First-principles data

Ca2RhPdH6 [Fm-3m] was studied in DFT-r2SCAN, where its r2SCAN electron-phonon resistivity at room temperature in the lowest-resistivity direction equals 6.30 μΩ-cm, its r2SCAN electrical resistivity anisotropy ratio (max/min) equals 1, its Ziman resistivity ρ_e-ph at T = 77 K (r²SCAN) equals 0.59 μΩ-cm, its phonon-limited TCR at room temperature equals 0.602 % per K, its Drude relaxation time at room temperature (r2SCAN) equals 34.4 fs and its unscreened plasma frequency ω_p from the r²SCAN functional equals 4.75 eV.
Within DFT-r2SCAN, Y₄PSe₃ [I4/mmm] is found to have a r2SCAN electron-phonon resistivity at room temperature in the lowest-resistivity direction of 18.45 μΩ-cm and a weight resistivity due to phonon scattering (T = 300 K) of 125.0 μΩ cm g/cm³.
Within DFT-r2SCAN, LuOs2Si2 [I4/mmm] is found to have a r2SCAN electron-phonon resistivity at room temperature in the lowest-resistivity direction of 17.72 μΩ-cm, a r2SCAN electrical resistivity anisotropy ratio (max/min) of 1.23, a Ziman resistivity ρ_e-ph at T = 77 K (r²SCAN) of 3.47 μΩ-cm, a temperature coefficient of the phonon-limited resistivity at room temperature in r2SCAN of 0.368 % per K, a Drude relaxation time at room temperature (r2SCAN) of 10.7 fs and an unscreened plasma frequency ω_p from the r²SCAN functional of 4.77 eV.
RhNiCa₂H₅ [P4/mmm] was studied in DFT-r2SCAN, where its r2SCAN electron-phonon resistivity at room temperature in the lowest-resistivity direction equals 4.73 μΩ-cm, its r2SCAN electrical resistivity anisotropy ratio (max/min) equals 1, its Ziman resistivity ρ_e-ph at T = 77 K (r²SCAN) equals 0.53 μΩ-cm, its temperature coefficient of the phonon-limited resistivity at room temperature in r2SCAN equals 0.578 % per K, its Drude relaxation time at room temperature (r2SCAN) equals 35.8 fs and its unscreened plasma frequency ω_p from the r²SCAN functional equals 5.38 eV.
Within DFT-r2SCAN, CaBe2Ge2-type Ni₂LaAs₂ is found to have a r2SCAN electron-phonon resistivity at room temperature in the lowest-resistivity direction of 42.47 μΩ-cm.
Within DFT-r2SCAN, Al₃Rh₄Mg [Im-3m] is found to have a r2SCAN electron-phonon resistivity at room temperature in the lowest-resistivity direction of 2.72 μΩ-cm, a r2SCAN electrical resistivity anisotropy ratio (max/min) of 1, a ρ_ph(77 K) from Ziman's resistivity formula of 0.29 μΩ-cm, a temperature coefficient of the phonon-limited resistivity at room temperature in r2SCAN of 0.40 % per K, a Drude relaxation time at room temperature (r2SCAN) of 71.4 fs and an unscreened plasma frequency ω_p from the r²SCAN functional of 5.02 eV.
Within DFT-r2SCAN, NiCaGeH [P4/nmm] is found to have a r2SCAN electron-phonon resistivity at room temperature in the lowest-resistivity direction of 18.53 μΩ-cm, a r2SCAN electrical resistivity anisotropy ratio (max/min) of 9.41, a Ziman resistivity ρ_e-ph at T = 77 K (r²SCAN) of 4.94 μΩ-cm, a phonon-limited TCR at room temperature of 0.359 % per K, a Drude relaxation time at room temperature (r2SCAN) of 9.8 fs and an unscreened plasma frequency ω_p from the r²SCAN functional of 4.34 eV.
Co₂ScB₂ [I4/mmm] was studied in DFT-r2SCAN, where its r2SCAN electron-phonon resistivity at room temperature in the lowest-resistivity direction equals 9.03 μΩ-cm, its r2SCAN electrical resistivity anisotropy ratio (max/min) equals 1.56, its Ziman resistivity ρ_e-ph at T = 77 K (r²SCAN) equals 0.85 μΩ-cm, its temperature coefficient of the phonon-limited resistivity at room temperature in r2SCAN equals 0.437 % per K, its τ_Drude(300 K) equals 15.6 fs and its unscreened plasma frequency ω_p from the r²SCAN functional equals 5.14 eV.
SnMgHo [I4/mmm] was studied in DFT-r2SCAN, where its r2SCAN electron-phonon resistivity at room temperature in the lowest-resistivity direction equals 19.60 μΩ-cm.
Within DFT-r2SCAN, Hg₄Ni [Im-3m] is found to have a r2SCAN electron-phonon resistivity at room temperature in the lowest-resistivity direction of 15.85 μΩ-cm, a r2SCAN electrical resistivity anisotropy ratio (max/min) of 1, a Ziman resistivity ρ_e-ph at T = 77 K (r²SCAN) of 3.46 μΩ-cm, a temperature coefficient of the phonon-limited resistivity at room temperature in r2SCAN of 0.34 % per K, a Drude relaxation time at room temperature (r2SCAN) of 22.5 fs and an unscreened plasma frequency ω_p from the r²SCAN functional of 3.70 eV.
Within DFT-r2SCAN, Y₃P₂Se [Immm] is found to have a r2SCAN electron-phonon resistivity at room temperature in the lowest-resistivity direction of 15.25 μΩ-cm, a r2SCAN electrical resistivity anisotropy ratio (max/min) of 1.06, a Ziman resistivity ρ_e-ph at T = 77 K (r²SCAN) of 1.94 μΩ-cm, a temperature coefficient of the phonon-limited resistivity at room temperature in r2SCAN of 0.379 % per K, a Drude relaxation time at room temperature (r2SCAN) of 16.7 fs and an unscreened plasma frequency ω_p from the r²SCAN functional of 4.33 eV.
Hg₃AuCaCs [P3m1] was studied in DFT-r2SCAN, where its r2SCAN electron-phonon resistivity at room temperature in the lowest-resistivity direction equals 36.34 μΩ-cm, its r2SCAN electrical resistivity anisotropy ratio (max/min) equals 5.42, its Ziman resistivity ρ_e-ph at T = 77 K (r²SCAN) equals 11.93 μΩ-cm, its temperature coefficient of the phonon-limited resistivity at room temperature in r2SCAN equals 0.34 % per K, its Drude relaxation time at room temperature (r2SCAN) equals 6.7 fs and its unscreened plasma frequency ω_p from the r²SCAN functional equals 3.82 eV.
GaNb₂Sb₃ [P-4m2] was studied in DFT-r2SCAN, where its r2SCAN electron-phonon resistivity at room temperature in the lowest-resistivity direction equals 47.19 μΩ-cm, its r2SCAN electrical resistivity anisotropy ratio (max/min) equals 1.79, its Ziman resistivity ρ_e-ph at T = 77 K (r²SCAN) equals 8.22 μΩ-cm, its temperature coefficient of the phonon-limited resistivity at room temperature in r2SCAN equals 0.365 % per K, its Drude relaxation time at room temperature (r2SCAN) equals 26.4 fs and its unscreened plasma frequency ω_p from the r²SCAN functional equals 1.83 eV.
Pd3Tl2S2 [R-3m] was studied in DFT-r2SCAN, where its r2SCAN electron-phonon resistivity at room temperature in the lowest-resistivity direction equals 67.96 μΩ-cm.
Within DFT-r2SCAN, LaI₂ (lanthanum diiodide) [I4/mmm] is found to have a r2SCAN electron-phonon resistivity at room temperature in the lowest-resistivity direction of 44.84 μΩ-cm, a r2SCAN electrical resistivity anisotropy ratio (max/min) of 24.33, a Ziman resistivity ρ_e-ph at T = 77 K (r²SCAN) of 13.95 μΩ-cm, a temperature coefficient of the phonon-limited resistivity at room temperature in r2SCAN of 0.34 % per K, a Drude relaxation time at room temperature (r2SCAN) of 13.4 fs and an unscreened plasma frequency ω_p from the r²SCAN functional of 2.35 eV.
NiCaH₃ [Pm-3m] was studied in DFT-r2SCAN, where its r2SCAN electron-phonon resistivity at room temperature in the lowest-resistivity direction equals 2.64 μΩ-cm, its r2SCAN electrical resistivity anisotropy ratio (max/min) equals 1, its Ziman resistivity ρ_e-ph at T = 77 K (r²SCAN) equals 0.13 μΩ-cm, its temperature coefficient of the phonon-limited resistivity at room temperature in r2SCAN equals 0.801 % per K, its Drude relaxation time at room temperature (r2SCAN) equals 67.9 fs and its unscreened plasma frequency ω_p from the r²SCAN functional equals 5.23 eV.